| compound | space group | functional | computed band gap E_g [eV] |
|---|---|---|---|
| HfAg₄Se₄ | No. 121 | HSE | 1.85 |